r2SCAN+rVV10 run on BaPbV2O7 [P2_1/c] finished: unit cell volume = 682.0 Å³, number of formula units Z = 4
DFT-LDA run on Mg2PtGaO6 [R3] finished: volume of the unit cell (hexagonal axes) = 298.3 Å³, number of formula units Z = 3